DFT results

Task: estimate the DFT (PBEsol) result for C49 TiSi2 (Cmcm).
Answer: lowest optical-branch frequency at the BZ center (negative for an imaginary mode) 197.0 cm^-1, directionally averaged linear coefficient of thermal expansion (CTE) at room temperature 8.823 ppm/°C, Grüneisen γ(300 K) 1.435, CP(T = 300 K) 64.35 J/(mol K) and entropy S at T = 298.15 K 59.46 J/(mol K)
Measurements on TiSi2 (C49, Cmcm) find a linear thermal expansion coefficient of 10.9 10⁻⁶/K (343 to 643 K, from film stress on Si and sapphire substrates, substrate curvature). Measurements on TiSi2 (Fddd) find a heat capacity of 65.5 J/(mol K) (298.15 K) and a standard entropy of 61.086 J/(mol K) (298 K).

Q: What does DFT (PBEsol) give for cubic ordered YSe0.25S0.75 (Pm-3m, No. 221)?
A: The directionally averaged linear coefficient of thermal expansion (CTE) at room temperature is 11.80 ppm/°C, the Grüneisen γ(300 K) is 1.905, the CP(T = 300 K) is 47.80 J/(mol K) and the entropy S at T = 298.15 K is 63.70 J/(mol K).

Task: estimate the r²SCAN+rVV10, harmonic result for Sr2CuO4 (I4/mmm).
Answer: upper-to-lower edge frequency ratio of the lowest phonon band gap (r2SCAN, 1 if no gap) 1.07, r2SCAN ZPE 53.7 meV atom⁻¹ and r2SCAN vibrational entropy at 298 K 154.7 J/(mol K)

Q: What does DFT (PBEsol) give for AlB2-type LuB2?
A: The lowest optical-branch frequency at the BZ center (negative for an imaginary mode) is 362.4 cm^-1, the directionally averaged linear coefficient of thermal expansion (CTE) at room temperature is 6.029 ppm/°C, the linear thermal expansion coefficient perpendicular to the c axis at room temperature is 5.064 ppm/°C, the CTE ∥ c at room temperature is 7.960 ppm/°C, the Grüneisen γ(300 K) is 1.261 and the CP(T = 300 K) is 53.40 J/(mol K).

Task: estimate the PBEsol, quasi-harmonic to first order, at constant pressure, with the electrons' part, if any result for orthorhombic LaBC5 (Amm2, No. 38).
Answer: isobaric heat capacity Cp at room temperature (PBEsol) 88.2 J/(mol K)

Task: estimate the a learned potential, quasi-harmonic to first order, at constant pressure, on a structure that the potential relaxed and DFT didn't result for rhombohedral LiAu2Ga4 (R-3m, No. 166).
Answer: heat capacity at constant pressure at 300 K by a learned potential 171.5 J/(mol K)

Task: estimate the PBEsol, quasi-harmonic to first order, at constant pressure result for tetragonal PdP2 (I-42d, No. 122).
Answer: isobaric heat capacity Cp at room temperature (PBEsol) 64.2 J/(mol K)

Task: estimate the DFT (PBEsol) result for In4SbP3 (P-43m).
Answer: directionally averaged linear coefficient of thermal expansion (CTE) at room temperature 4.915 ppm/°C, Grüneisen γ(300 K) 0.620, CP(T = 300 K) 185.52 J/(mol K) and entropy S at T = 298.15 K 284.48 J/(mol K)

Task: estimate the PBEsol, harmonic result for delafossite CoPtO2 (element: Pt).
Answer: PBEsol first phonon gap edge ratio (upper/lower, 1 if gapless) 1.13, zero-point vibrational energy calculated with PBEsol 77.2 meV atom⁻¹, S_vib (298 K, PBEsol) 67.2 J/(mol K), mean vibration frequency ⟨ω⟩ of platinum atoms with the PBEsol functional 147 cm^-1, PBEsol ⟨F⟩ of Pt 313 N/m and DFT-PBEsol per-axis ⟨u²⟩^(1/2) of Pt at T = 0 K 0.0261 angstrom

Q: What does PET-OMAD-S (machine-learned potential) give for rhombohedral TaHfC2 (R-3m, No. 166)?
A: The entropy S at T = 298.15 K is 81.16 J/(mol K).

Q: What does DFT (PBEsol) give for hexagonal TaB2 (under 9 GPa)?
A: The entropy S at T = 298.15 K is 45.18 J/(mol K).
Experiment gives TaB2 (P6/mmm) at ambient pressure a standard entropy of 44.4 J/(mol K) (298 K).

Q: What does DFT (PBEsol) give for tetragonal Co2ZrSi2 (I4/mmm, No. 139) (under 5 GPa)?
A: The lowest optical-branch frequency at the BZ center (negative for an imaginary mode) is 183.9 cm^-1, the directionally averaged linear coefficient of thermal expansion (CTE) at room temperature is 6.521 ppm/°C, the Grüneisen γ(300 K) is 1.580, the CP(T = 300 K) is 107.20 J/(mol K) and the entropy S at T = 298.15 K is 109.50 J/(mol K).

Q: What does self-consistent phonons (a learned potential corrected by PBEsol, on DFT's structure as the potential relaxed it when warm) give for orthorhombic Rb2Pt3Te4 (Fddd, No. 70) (temperature: 300)?
A: The SCPH phonon entropy at room temperature using a machine-learned potential corrected to PBEsol is 438.3 J/(mol K).

Task: estimate the DFT (PBEsol) result for NbMo (Cmme).
Answer: lowest optical-branch frequency at the BZ center (negative for an imaginary mode) 108.4 cm^-1, directionally averaged linear coefficient of thermal expansion (CTE) at room temperature 5.709 ppm/°C, Grüneisen γ(300 K) 1.627, CP(T = 300 K) 47.74 J/(mol K) and entropy S at T = 298.15 K 58.90 J/(mol K)

Task: estimate the PET-OMAD-S (machine-learned potential) result for argutite (GeO2).
Answer: entropy S at T = 298.15 K 43.35 J/(mol K)
In experiments on it, the standard entropy is 39.71 J/(mol K) (tetragonal, 298 K).

Q: What does PET-MAD, harmonic (on a structure that the potential relaxed and DFT didn't) give for hexagonal CsRbSn2Bi2 (P-6m2, No. 187)?
A: The edge ratio ν_high/ν_low of the lowest-lying vibrational band gap predicted by an ML potential (1 for a gapless spectrum) is 1.33, the EZP (ML potential) is 13.9 meV atom⁻¹, the S_vib (298 K, MLIP) is 323.4 J/(mol K) and the harmonic vibrational heat capacity at T = 298 K using a machine-learning force field (MLFF) is 147.6 J/(mol K).